Computed values

With PBEsol+D3(BJ), we obtain for BaCa2NP in P4/mmm a conventional cell volume (5 atoms) of 115.0 Å³. With rVV10, we obtain for PbTaCSn in R3m a unit cell volume (hexagonal axes, Z = 3) of 282.0 Å³.